Simulation summary

- Mo3Ga3B in Imm2, No. 44: DFT-PBEsol volume of the conventional unit cell (Z = 2) 190.6 Å³, volume per atom 13.61 Å³
- Ge3Sn5 in Fmm2, No. 42: DFT (r2SCAN) volume of the conventional unit cell 971.6 Å³, number of formula units Z 4, volume per atom 30.36 Å³
- tetragonal SrCuO2: DFT-PBEsol volume of the conventional unit cell 52.05 Å³, number of formula units Z 1
- LaTaN2O in P3221: AM05 volume of the conventional unit cell 197.3 Å³, number of atoms in the cell 15
- NiAlTeO6 in Pc, No. 7: r2SCAN+U volume of the conventional unit cell 177.7 Å³, number of atoms in the cell 18, volume per atom 9.870 Å³
- Bi2Te2S in R3m: r2SCAN+rVV10 volume of the conventional unit cell (hexagonal axes) 475.3 Å³, number of formula units Z 3, volume per atom 31.69 Å³
- InAl2NP2 in Cm, No. 8: DFT-PBEsol volume of the conventional unit cell (12 atoms) 214.5 Å³, volume per atom 17.87 Å³
- Na3BAs2 in Ibam: DFT (r2SCAN) volume of the conventional unit cell (24 atoms) 616.1 Å³